DFT results

Calculations on BaBiRuO6 [P312, trigonal] with r2SCAN yield an E_hull of 12 meV atom⁻¹, a cohesive energy of 4.64 eV atom⁻¹, a mass per unit volume of 6.16 g/cm³ and a spin-orbit-corrected formation energy per atom of -1.519 eV atom⁻¹.
With r2SCAN+U, we obtain for MnSc2TiO6 [P21/c, monoclinic] a bulk/shear modulus ratio of 1.63, a longitudinal speed of sound of 7.15 km s⁻¹, a transverse wave speed c_T of 4.15 km s⁻¹, a mean sound velocity v_m of 4.61 km s⁻¹, a Θ_D of 620 K and a minimum lattice thermal conductivity κ_min of 1.8 W m⁻¹ K⁻¹.
Calculations on the Cl_O defect in Lu3AlO6 [Cmc21, orthorhombic] (site 4a at 0 0.46 0.71) with r2SCAN with HSE06 band edges yield an E_ZPL (hole capture, initial charge 0) of 5.06 eV, a reorganization energy for hole capture by the q = 0 defect of 1.35 eV, a mean phonon energy ħω for hole capture at q = 0 of 62 meV, a lower limit of the Huang-Rhys parameter for hole capture at q = 0 of 21.9 and a free-to-bound emission peak (radiative hole capture, initial q = 0) of 3.71 eV.
With r2SCAN+D3(BJ)-ATM, we obtain for Ta5Cu [Cmmm, orthorhombic] an average DOS within approximately ±0.2 eV of the Fermi level of 0.632 states/eV per atom.
With MACE-MPA-0 (machine-learned potential), we obtain for Co5Al4Ge [P4/mmm] (-0.5% uniaxial strain along [001]) a ΔE vs. the undeformed cell of 0.185 meV atom⁻¹ and a uniaxial tensile stress (negative in compression) of -1.049 GPa.
With r2SCAN, we obtain for Sr6YAl(BO3)6 [R-3, rhombohedral] (at 300 K) a phononic part of the thermal conductivity for heat flow along the crystallographic a axis of 2.4 W m⁻¹ K⁻¹, a lattice thermal conductivity along the b axis of 2.4 W m⁻¹ K⁻¹ and a κ_ph ∥ c of 2.6 W m⁻¹ K⁻¹.
Calculations on Rb3CdH5 [I4/mcm, tetragonal] with r2SCAN yield a unit-cell parameter a of 7.959 Å, a lattice parameter c of 12.14 Å, a mass per unit volume of 3.229 g/cm³, a ⟨d_NN⟩ of 2.320 Å, a shortest Rb nearest-neighbour distance of 2.887 Å and a maximum distance from Rb to its first-shell neighbors of 3.313 Å.
Calculations on MnAlIrO6 [P-31c, trigonal] with r2SCAN+U yield a formation energy from the elements of -1.81 eV atom⁻¹.
With r2SCAN, we obtain for KNa2AuO2 [Pnnm, orthorhombic] an electron effective mass along c of 1.4 m_0, a conduction-band effective mass along a of 1.4 m_0 and an electron effective mass along the b axis of 1.9 m_0.
With PET-OMat-S (machine-learned potential), we obtain for CsInBr2 [C2/c, monoclinic] (remark: doubtful: it relaxed to a cell whose proportions differ from the given one's by over 8%) a G_Hill of 3.49 GPa, a Young's modulus (Voigt–Reuss–Hill average) of 9.03 GPa, a polycrystalline Poisson's ratio ν (Hill average) of 0.294, a polycrystalline P-wave velocity of 1.806 km s⁻¹, a polycrystalline transverse sound velocity of 0.975 km s⁻¹ and an elastic-constant Debye temperature T_D of 90.34 K.
Calculations on the V_Mg defect in SrMg2S3 [P-3m1, trigonal] (in the growth that favours it most) with r2SCAN with HSE06 band edges (remark: further charges may be stable) yield an energy of formation for net charge -2 with the electron chemical potential at the VBM of 4.05 eV.
With r2SCAN+rVV10, we obtain for P21/c XeF4(100) on P63mc ZnO(0001)A a work of separation of 1.65 J m⁻², a minimum interfacial distance of 1.91 Å and an interface dipole of 1.24 eV.
Calculations on the V_Se defect in ordered Bi2Se1.5S1.5 [Pmc21, orthorhombic] (site 2a at 0 0.05 0.71, in the growth that favours it most) with r2SCAN+rVV10 with HSE06 band edges (remark: further charges may be stable) yield an energy of formation for net charge +2 with the electron chemical potential at the VBM of -1.39 eV and an energy of formation for net charge 0 with the electron chemical potential at the VBM of 1.26 eV.
With r2SCAN+rVV10, we obtain for cobalt disulphide (CoS2) [Pa-3, cubic] a formation energy from the elements of -0.50 eV atom⁻¹. Experiment gives it a formation enthalpy of -150.9 kJ/mol, or -0.5213 eV/atom (cattierite, 298 K).
Calculations on CH3EuO7S [P41] with r2SCAN+rVV10 yield a shortest H–O distance of 0.97 Å, a shortest H–C distance of 1.10 Å, a shortest C–O distance of 1.26 Å, a shortest S–O distance of 1.46 Å and a shortest Eu–O distance of 2.31 Å.
With r2SCAN, we obtain for a random mixed crystal of HfC0.267N0.733 [Fm-3m, cubic] a mixing enthalpy of -51.2 meV atom⁻¹, an interaction parameter Ω of -0.524 eV per shared site, a mass per unit volume of 13.46 g/cm³ and a deviation from Vegard's law, (V − V_Vegard)/V_Vegard of 0.1 %.
Calculations on Sr5Pu5O18 [P-1, triclinic] with r2SCAN+U yield a formation energy from the elements of -3.20 eV atom⁻¹.
Calculations on AuAgIn2 [P3m1, trigonal] (at 1 GPa) with MACE-MPA-0 (machine-learned potential) (remark: doubtful: it relaxed to a cell whose proportions differ from the given one's by over 8%) yield an average volume per atom of 21.7 Å³ per atom.
Calculations on NH4ZrF5·H2O [P21/c, monoclinic] with HSE06 yield a computed smallest direct band-gap energy E_g,dir of 8.09 eV and a computed band gap with SOC of 8.09 eV.
With r2SCAN+rVV10, we obtain for CaAgSb [F-43m] an E_hull of 69 meV atom⁻¹, a cohesive energy of 3.46 eV atom⁻¹, a mass per unit volume of 5.81 g/cm³ and a spin-orbit-corrected formation energy per atom of -0.736 eV atom⁻¹.
With r2SCAN, we obtain for ordered Zr0.5Ti0.5Ta [F-43m, cubic] a free-carrier plasma energy without interband screening of 5.75 eV, a lowest volume plasmon energy E_p of 13.12 eV, a plasmonic FOM (−Re ε/Im ε) at 633 nm of 0.35, a solar absorptance α_s (opaque) of 38 %, a fraction of daylight transmitted by a 10-nm-thick film of 39 % and an average interband ε₂ between 800 and 2500 nm of 35.
With r2SCAN, we obtain for diamond(111) contacted by ScIn3 an interfacial energy per unit area (γ_int) of 2.44 J m⁻².
With r2SCAN, we obtain for SrPdGa4 [Pmma, orthorhombic] a density of states at the Fermi level of 0.28 per eV per atom.
Calculations on CdSbO2Cl [P21/m, monoclinic] with r2SCAN yield an electron density-of-states effective mass of 0.76 m_0, a 300 K effective density of conduction-band states N_C of 1.7e+19 per cm³, an energy distance from the lowest conduction band to the next of 1.16 eV, a hole mass of 1.6 m_0, a hole density-of-states effective mass of 2.3 m_0 and an effective density of states in the valence band at 300 K of 8.6e+19 per cm³.